First-principles data

compound  space group  theory  remark  result
PuCa$_2$Cs$_3$Cl$_9$  P$\bar{3}$m1, No. 164  r²SCAN+U  -  E$_{hull}$ 4 meV per atom; crystal density 3.48 g/cm3
TlPmS$_2$O$_8$  C2/m, No. 12  DFT-r2SCAN  4f levels left out  E$_{hull}$ 24 meV per atom; crystal density 4.26 g/cm3; formation energy with SOC -2.001 eV/atom